Compound & Symmetry & System & Method & Result & experimental value \\
\hline
Tl2SrCeS4 & P2/m & - & r²SCAN+rVV10 shifted to the HSE06 gap & n∞ 2.60; ε_inf 6.74; 589 nm refractive index 2.98; Δn (long-wavelength limit) 0.193; birefringence (λ = 589 nm) 0.387; absorption threshold for vertical transitions at α = 1 μm⁻¹ 1.82 eV & - \\
La2GdMg3Ir2Pd & No. 38 & - & r2SCAN & magnetic moment at the Gd site 7.10 μB; magnetic moment at the Ir site -0.04 μB & - \\
rhombohedral Al2O3 (01-12) on a rhombohedral MgCN2 (01-12) substrate & - & - & r²SCAN+rVV10 & interface separation energy 0.94 J/m²; shortest film–substrate distance 2.04 Å; interfacial dipole shift 1.04 eV & - \\
Ba4NaCuO6 & No. 12 & - & PBEsol & average volume per atom 17 A^3/atom & - \\
La3Au4Zn2 & No. 38 & - & r2SCAN & R at λ = 450 nm 44 %; R at λ = 550 nm 59 %; R at λ = 633 nm 66 %; R at λ = 650 nm 66 % & - \\
SrCoAl4 & No. 51 & - & r2SCAN & optical absorption per unit volume of a small spherical particle in water between 400 and 700 nm 13 μm²/μm³; optical absorption per unit volume of a small spherical particle in water between 700 and 1350 nm 4.2 μm²/μm³ & - \\
Sr3FeRhO6 & No. 167 & for T = 300 K & r²SCAN+U & intragrain lattice thermal conductivity along a for a grain size of 100 nm 3.3 W m⁻¹ K⁻¹; lattice thermal conductivity along the b axis within a single 100 nm grain 3.3 W m⁻¹ K⁻¹; c-axis lattice thermal conductivity of a single 100 nm grain 6.2 W m⁻¹ K⁻¹ & - \\
ferroelectric lithium tantalate & No. 161 & - & MS2 & longitudinal sound velocity 5.88 km s⁻¹; transverse speed of sound 3.51 km s⁻¹; Debye temperature (ΘD) 528 K & longitudinal speed of sound 6.19 km/s, transverse speed of sound 3.514 km/s (trigonal, 298 K, Hill average of single-crystal elastic constants), Debye temperature 452 K (single crystal, diffraction) \\